Simulation summary

barium manganese chromium oxide Ba2MnCrO6 (P4/mmm) / MACE-MPA-0 (machine-learned potential) (remark: not the ground state) / conventional cell volume (Z = 1) 130.7 Å³ / volume per atom 13.07 Å³
Sn3S2Se4 (P3m1) / r²SCAN+D3(BJ) / conventional cell volume (Z = 1) 226.4 Å³
YGe2SbTe5 (P3m1) / rev-vdW-DF2 / conventional cell volume (9 atoms) 272.5 Å³
VOBr (R-3) / DFT-PBE / conventional cell volume (hexagonal axes) 1069 Å³ / number of atoms in the cell 54 / volume per atom 19.79 Å³